- AuNO2F6 (P2/m), at 0.5 GPa: rVV10 calculated band gap 1.71 eV
- niobium oxytrifluoride (NbOF3) (Cmcm, No. 63), Mo(Nb): HSE06 (remark: further charges may be stable) (1+/0) CTL above the VBM 3.30 eV, (1+/0) CTL below the CBM 0.74 eV
- WRu3Si4 (R3, No. 146), shear strain of +2.25% between the [11-20] and [1-100] directions: PET-MAD-S 1.6 (machine-learned potential) min. optical phonon freq. at Γ (imag. as negative) 109.7 cm⁻¹
- La4CuAu3 (Pmm2, No. 25): r2SCAN formation energy from the elements -0.71 eV/atom